First-principles data

Cs₄NpO₅ [#79] by r2SCAN+U -> occupation n_5p per Cs atom 5.9, barycentre of the filled part of the Cs 5p band referenced to the valence band edge Ev -7.82 eV, occupation n_6d per Np atom 1.8, barycentre of the filled part of the Np 6d band referenced to the valence band edge Ev -2.55 eV, occupation n_5f per Np atom 3.6, barycentre of the filled part of the Np 5f band referenced to the valence band edge Ev -1.19 eV
TiReAs2 [Pmc21] by r²SCAN -> formation energy per atom -0.50 eV/atom
HfPdCu [#129] by r²SCAN -> free-carrier plasma frequency 4.29 eV, RMS Fermi velocity 5.86 ×10⁵ m/s, ρ·λ 16.8 ×10⁻¹⁶ Ω m², ωp,min 3.74 eV, maximum plasma frequency 4.54 eV, product of bulk resistivity and mean free path (ρ0λ) along the optimal axis 14.9 ×10⁻¹⁶ Ω m²
BaBi2Ga2O7 [C2] by r²SCAN -> frequency of the strongest IR mode 587 cm^-1, intensity of the strongest IR band 1172 km/mol, total infrared absorption intensity 7222 km/mol, maximum polar LO phonon wavenumber 774 cm^-1
Zr₆As₂O [#12] by r²SCAN -> density of states at the Fermi energy 0.54 per eV per atom
Sc₃SiC [#63] by r²SCAN -> scandium 3d density of states at the Fermi energy per eV per scandium atom 0.59, silicon 3p density of states at the Fermi energy per eV per silicon atom 0.14, carbon 2p density of states at the Fermi energy per eV per carbon atom 0.050
Ti₂TaSn [#123] by PET-OMat-S (machine-learned potential) -> wavenumber of the lowest-lying optical phonon at the Brillouin zone centre (negative if imaginary) 121.5 cm^-1
orthorhombic CaZrO₃ by the RPA on formation and cohesion (on r2SCAN's orbitals) -> RPA atomization energy per atom 6.54 eV/atom